Within r²SCAN with HSE06 band edges, a Cd vacancy (V_Cd) in Cu₂CdSnSe₂S₂ in C2 is found to have an acceptor ionization energy (0/−1) of 0.12 eV, a charge-state transition level (0/−1) under the CBM of 0.74 eV, a charge-state transition level (−1/−2) referenced to the VBM of 0.18 eV and a charge-state transition level (−1/−2) under the CBM of 0.68 eV.
The 193Ir Mössbauer spectrum of La8IrPd2 in C2/m was studied in r2SCAN, where its δ(Ir) relative to metallic Ir equals 3.79 mm/s.
LaCuMgFeO₆ in Pc was studied in r²SCAN+U, where its energy above hull (E_hull) equals 141 meV per atom and its ρ equals 5.66 g/cc.
The (10-10) surface of SiO2 in P6322 (ending in half a plane of O over Si2O, from the bulk band edges) was studied in HSE06, where its surface electron affinity χ equals 2.07 eV. Experimentally, SiO2 (phase not stated) has a surface electron affinity of 0.9 eV.
Hf₂PdAg₃ in P4mm was studied in r2SCAN, where its elastic constant C11 equals 172 GPa, its elastic constant C12 equals 147 GPa, its elastic constant C13 equals 103 GPa, its elastic constant C33 equals 230 GPa, its elastic constant C44 equals 66.3 GPa and its elastic constant C66 equals 110 GPa.
FeHfF₆ in R3̄m was studied in MS-PBEl (remark: doubtful: the run may have ended in a false, metastable or unconverged electronic or spin state), where its density of states within about 0.2 eV of the Fermi energy equals 0.664 states/eV per atom and its spin polarisation of the electronic states near the Fermi level equals -100 %.
CaMg₂Rh in Pnma was studied in r2SCAN, where its density of electronic states at ε_F equals 0.45 per eV per atom.
ordered BaPt₂As₀.₂₅P₀.₇₅ in C222 was studied in r2SCAN, where its mean interatomic distance between arsenic and its 4 nearest neighbouring atoms equals 2.435 Å.
perovskite PbRuO3 in Pnma was studied in r2SCAN, where its lead electric field gradient (V_zz) equals -9.03 ×10²¹ V/m² and its EFG asymmetry (Pb) equals 0.62.
Within r2SCAN, YNiAl in Pnma is found to have a density of electronic states at ε_F of 0.50 per eV per atom.
Within r2SCAN, Ni6AlSi in P4/mmm is found to have a highest magnetic moment on any atom of 0.26 Bohr magnetons, a μ_0M_s of 0.17 T, an absolute DOS spin polarization at E_F of 72 % and an energy of the lowest non-ferromagnetic order relative to the ferromagnetic state of 11 meV per magnetic atom.
Within r2SCAN, Sc₅ZrZn₄ in P4/mmm is found to have a Sc–Zn nearest-neighbor distance of 2.87 Å and a Sc–Zr nearest-neighbor distance of 3.22 Å.
LaMg₂In in P4/mmm was studied in r2SCAN, where its average QTAIM atomic volume of La equals 27.5 Å^3, its average QTAIM atomic volume of Mg equals 19.1 Å^3 and its average QTAIM atomic volume of In equals 43.8 Å^3.
Within HSE06, the (110) face of Mg₅Rh₄In in P4/mmm (film thickness 6.6 Å) (remark: doubtful) is found to have a density of states within about 0.2 eV of the Fermi energy of 0.479 states/eV per atom.
The (010) face of Sc₅WRu₆ in Cmmm (terminated by 2 Sc, with 2 Ru beneath) was studied in r2SCAN, where its surface energy per unit area equals 2.07 J m⁻².
Within r2SCAN, the 121Sb Mössbauer spectrum of KSb4O6I in P6/mmm is found to have an isomeric shift of Sb referred to InSb of -2.24 mm/s, an eQV_zz(Sb) of 13.44 mm/s, an antimony electric field gradient (V_zz) of -30.6 ×10²¹ V/m² and an EFG asymmetry (Sb) of 0.00.
Ca₃Sn in Pm3̄m was studied in r2SCAN, where its ρ equals 3.18 g/cc, its energy above the convex hull of competing phases equals 53 meV per atom, its cohesive energy (E_coh) equals 2.90 eV/atom and its total DOS at the Fermi energy equals 0.09 per eV per atom.
Within r2SCAN, Ca2LuBiO6 in P21/c is found to have an effective mass of holes in the b direction of 2.8 m_0, a hole effective mass m_h* at 23° from the (100) normal of 3.1 m_0 and a hole effective mass at 3° from [101̄] of 4.6 m_0.
Within phonons at Γ and the response to a field (r²SCAN), Sr3As4 in Fdd2 is found to have an AMSET input static dielectric constant ε_0 of 15.9 and an effective PO phonon energy ħω_PO of 19 meV.
Within HSE06, CsMn₄AsS₃ in P4₂/m is found to have a highest magnetic moment on any atom of 4.33 Bohr magnetons, a μ_0M_s of 0.00 T and an energy of the lowest non-ferromagnetic order relative to the ferromagnetic state of -120 meV per magnetic atom.
Ba3SiO5 in I4/mcm was studied in PBEsol, where its E_form equals -2.92 eV/atom.
SrLaCd₂Si₂ in Pmma was studied in r2SCAN, where its calculated electronic band gap equals 0.00 eV.
Within r2SCAN, Sc₆Sb₅Se in C2/m is found to have a r2SCAN product λ⟨ω²⟩ of EPC constant and mean square phonon frequency of 69 meV² and a logarithmic average phonon frequency ω_log in r2SCAN of 19.4 meV.
Within r2SCAN, YPdGe₂ in Immm is found to have an unscreened free-carrier plasma energy ħω_p of 3.74 eV, a lowest of the three principal unscreened plasma energies of 2.66 eV, a lowest bulk plasmon energy of 15.62 eV, a fraction of incident sunlight absorbed by an opaque specimen of 45 %, a visible transmittance T_vis at a film thickness of 10 nm of 26 % and a spectral width of the hyperbolic regime of 0.00 eV.
Within r2SCAN, CaAg₄ZnIn₂ in R3̄m is found to have a calculated electronic band gap of 0.00 eV.
C₁₂H₁₀N₂O₇S₂Zn₂ in P1̄ was studied in r²SCAN+rVV10, where its H–O nearest-neighbor distance equals 0.98 Å, its H–C nearest-neighbor distance equals 1.08 Å, its N–C nearest-neighbor distance equals 1.32 Å, its minimum C–C interatomic distance equals 1.36 Å, its O–S nearest-neighbor distance equals 1.49 Å and its Zn–O nearest-neighbor distance equals 1.95 Å.
LiInSeS in I2₁2₁2₁ was studied in r2SCAN, where its density of states effective mass for electrons equals 0.29 m_0, its effective density of states at the conduction band edge at 300 K equals 3.9e+18 cm^-3, its energy separation to the next conduction band equals 1.31 eV, its hole effective mass equals 1.1 m_0, its hole DOS effective mass equals 2.4 m_0 and its valence-band effective DOS at 300 K equals 9.3e+19 cm^-3.
Within r2SCAN, YIn(BO3)2 in R-3 is found to have an average phonon frequency of the Y atoms of 176 cm^-1, an average phonon frequency of the In atoms of 172 cm^-1, an average phonon frequency of the B atoms of 898 cm^-1 and an average phonon frequency of the O atoms of 498 cm^-1.
Within HSE06+SOC, n-type conduction in ordered Cd₀.₅Zn₀.₅Te in R3m is found to have a peak relaxation-time-normalized power factor at 900 K with S at least 100 μV K⁻¹ in absolute value of 6.6 ×10¹⁰ W/(m K² s).
NiAu₃Bi₈ in R3̄ was studied in r²SCAN+rVV10, where its average QTAIM atomic volume of Ni equals 15.2 Å^3, its average QTAIM atomic volume of Au equals 25.1 Å^3 and its average QTAIM atomic volume of Bi equals 28.4 Å^3.
arsenious oxide (As₂O₃) in P31c (at 10 GPa) was studied in PBEsol, where its lowest optical phonon frequency at Γ (imaginary shown as negative) equals 92.47 cm^-1, its average ε_∞ equals 6.505 and its long-wavelength index of refraction (isotropic average) equals 2.550. As measured, As2O3 (claudetite) at ambient pressure has a refractive index of 1.92 (at 589 nm, anisotropic crystal).
Within r2SCAN, K3ReClF6 in P4/mbm is found to have an absolute local spin moment on Re including SOC of 1.44 Bohr magnetons and a total spin mag. moment incl. SO coupling of 2.95 μB per formula unit.